[CHGNet 0.3.0 (machine-learned potential)] wurtzite zinc telluride: unit cell volume = 118.5 Å³, number of formula units Z = 2
[PBEsol] Cd2In2O5 in #160: unit cell volume (hexagonal axes) = 397.3 Å³, number of formula units Z = 3
[SevenNet-l3i5 (machine-learned potential)] ordered NbAs0.25P0.75 in #5: unit cell volume = 264.9 Å³, number of atoms in the cell = 16
[r2SCAN] GdNi5H3 in #157: unit cell volume (9 atoms) = 90.36 Å³